DFT results

wurtzite AlN (P63mc), +2% biaxial strain in the (0001) plane / HSE06@PBE / computed smallest direct gap: 5.108 eV [measured: unstrained AlN (P63mc): band gap = 6.1 eV]
Bi2NiTiO6 (R3) / r²SCAN+U / largest atomic moment: 1.70 μB / magnetisation: 0.00 T / lead of parallel spins over the best other order: -1 meV per magnetic atom
BaKO6Re2 (No. 123), no spin / r2SCAN / energy of formation: -2.1 eV per atom
Br6TaTe2 (No. 2) / HSE06 / computed least direct gap: 1.40 eV
AuIrF8 (P-421m) / PBE / largest atomic moment: 1.12 μB / magnetisation: 0.16 T / size of the spin polarisation at Fermi level: 79 % / lead of parallel spins over the best other order: 0.0 meV per magnetic atom
Li2MgO7Ta2 (No. 8) / r2SCAN / density: 6.43 g/cm³ / energy above competing phases: 49 meV/atom / cohesive energy: 6.29 eV/atom
Li4Zn4P3N (P-43m) / PBEsol / computed band gap: 0.3 eV
BrClPt, sheet, two layers, turned 180°, Br over Br / PBE+D3(BJ) / density of states within about 0.2 eV of the Fermi level: 1.887 states/eV per atom / binding energy of the two layers: 0.381 J/m²